{"formula": "Tm(OH)₂Cl", "sg": "P2₁/m", "case": "absolute temperature 300 K", "xc": "r2SCAN+rVV10", "50% quantile of the κ_L-weighted phonon frequency distribution for a 100 nm grain size [cm^-1]": 76}
{"formula": "Rb₂Cd₂TeO₆", "sg": "C2/m", "xc": "r2SCAN", "hole effective mass along the b axis [mₑ]": 3.8, "effective mass of holes at 4° to the a-axis [mₑ]": 7.4, "valence-band hole effective mass at an angle of 4° to the reciprocal axis c* [mₑ]": 36}
{"formula": "P-3m1 SrMg₂N₂(10-11)/Fm-3m YN(100)", "xc": "r2SCAN+rVV10", "work of separation per unit area [J m-2]": 1.41, "minimum atom–atom distance between film and substrate [Å]": 2.14, "interface dipole potential step ΔV [eV]": -0.753}
{"formula": "Sr2Pt3Al4Si", "sg": "P-4m2", "xc": "r2SCAN", "N_4d(E_F) of Sr in states/(eV·Sr atom)": 0.50, "N_5d(E_F) of Pt in states/(eV·Pt atom)": 0.23, "N_3p(E_F) of Al in states/(eV·Al atom)": 0.47, "N_3p(E_F) of Si in states/(eV·Si atom)": 0.23}
{"formula": "LaNiO₂", "sg": "P4/mmm", "xc": "r2SCAN+U", "remark": "without LO-TO splitting", "highest-frequency Γ mode without LO–TO splitting [cm^-1]": 551}
{"formula": "ordered RhIn₀.₈Ga₀.₂", "sg": "P4/mmm", "xc": "r2SCAN", "absorptive part ε_2 of the interband dielectric function averaged from 800 to 2500 nm": 25}
{"formula": "V₂MoPt", "sg": "P4/mmm", "xc": "r2SCAN", "Bader volume averaged over V sites [Å^3]": 10.0, "Bader volume averaged over Mo sites [Å^3]": 17.0, "Bader volume averaged over Pt sites [Å^3]": 20.9}
{"formula": "LaAuZn₃", "sg": "I4mm", "xc": "vdW-DF2", "electronic DOS in a window of about ±0.2 eV centered on the Fermi energy [states/eV per atom]": 0.718}
{"formula": "Ba4YCu3O9", "sg": "Pm-3n", "xc": "r2SCAN", "absorptive part of the interband relative permittivity at 3 eV": 1.4, "absorptive part of the interband relative permittivity at 5 eV": 1.5}
{"formula": "VPd₂", "sg": "Immm", "xc": "r2SCAN", "absorption cross section per unit volume of a small sphere in water from 400 to 700 nm [μm²/μm³]": 9.4, "absorption cross section per unit volume of a small sphere in water from 700 to 1350 nm [μm²/μm³]": 3.6}
{"formula": "Ga₂AlAs₃", "sg": "Cmc2₁", "xc": "PBEsol", "calculated minimum direct band gap [eV]": 0.948}
{"formula": "MoNi₆Sb", "sg": "Pmm2", "xc": "r2SCAN", "(ρλ)_max (worst transport axis) [×10⁻¹⁶ Ω m²]": 19.2}
{"formula": "Ge₂SiAs₃", "sg": "C2/m", "case": "absolute temperature 300 K", "xc": "r2SCAN+rVV10", "50% quantile of the κ_L-weighted phonon frequency distribution for a 100 nm grain size [cm^-1]": 70, "90% quantile of the κ_L-weighted phonon frequency distribution for a 100 nm grain size [cm^-1]": 124}
{"formula": "Ca₂PdCu", "sg": "P2₁/m", "xc": "r2SCAN", "EFG tensor eigenvalue V_zz for Pd [×10²¹ V/m²]": 4.50, "electric field gradient asymmetry η at the palladium nucleus": 0.41, "Pd NQCC (absolute value) [MHz]": 71.8, "highest NQR transition frequency for Pd [MHz]": 20.9, "EFG tensor eigenvalue V_zz for Cu [×10²¹ V/m²]": 3.76, "electric field gradient asymmetry η at the copper nucleus": 0.84}
{"formula": "KAlMo₂O₈", "sg": "P-3m1", "case": "holes in the valence band", "xc": "r2SCAN+SOC", "maximum power factor divided by relaxation time at 300 K [×10¹⁰ W/(m K² s)]": 12, "maximum power factor divided by relaxation time at 600 K [×10¹⁰ W/(m K² s)]": 27, "maximum power factor divided by relaxation time at 900 K [×10¹⁰ W/(m K² s)]": 33}
{"formula": "Ni₇GaAs₂Te₂", "sg": "I4/mmm", "xc": "r2SCAN", "EFG tensor eigenvalue V_zz for Ga [×10²¹ V/m²]": -0.91, "electric field gradient asymmetry η at the gallium nucleus": 0.00, "Ga NQCC (absolute value) [MHz]": 3.75, "highest NQR transition frequency for Ga [MHz]": 1.88, "EFG tensor eigenvalue V_zz for As [×10²¹ V/m²]": -6.17, "electric field gradient asymmetry η at the arsenic nucleus": 0.00}
{"formula": "BaNiRuAs2", "sg": "I-4m2", "xc": "r2SCAN", "real permittivity ε′ at 633 nm": -0.52, "imaginary relative permittivity (2nk) at 633 nm": 11}
{"formula": "Hf₃Ir₂AuAl₃", "sg": "P-62m", "xc": "r2SCAN", "wavelength of the dip in reflectivity [nm]": 520, "minimum reflectance of the dip [%]": 50}
{"formula": "Rb₂PuCl₅", "sg": "Pnma", "xc": "r2SCAN+rVV10", "ΔE_hull [meV atom⁻¹]": 0.0, "cohesive energy [eV atom⁻¹]": 3.96, "density ρ [g/cm3]": 4.25, "spin-orbit-corrected formation energy per atom [eV atom⁻¹]": -2.453}
{"formula": "YScO3", "sg": "R-3", "case": "at 600 K", "xc": "r2SCAN", "cubic anharmonicity of the forces at classical thermal amplitudes as a percentage of the harmonic term": 20, "percent 4-phonon contribution to τ⁻¹ of heat-carrying phonons": 6, "Wigner coherence term as a percentage of total κ_L": 13}
{"formula": "Ge₃Ir₂Te₃", "sg": "R-3", "xc": "r2SCAN", "bulk modulus B_0 [GPa]": 105}
{"formula": "Ti₃RhCo₄Ir₄", "sg": "P2/m", "xc": "PET-OMat-S (machine-learned potential)", "aggregate shear-wave velocity V_S [km/s]": 3.107, "elastic Debye temperature θ_D [K]": 435.3}
{"formula": "RbCuF3", "sg": "I4/mcm", "xc": "r2SCAN", "remark": "without LO-TO splitting", "highest-frequency Γ mode without LO–TO splitting [cm^-1]": 488}
{"formula": "infinite-layer SrCuO₂", "case": "under 4 GPa", "xc": "LDA", "electronic DOS in a window of about ±0.2 eV centered on the Fermi energy [states/eV per atom]": 0.178, "mean Fermi velocity ⟨v_F⟩ [10⁵ m/s]": 6.736}